DFT results

LiS7Se (space group Cm)
functional: vdW-DF3-opt2
DOS within ~0.2 eV of E_F: 0.258 states/eV per atom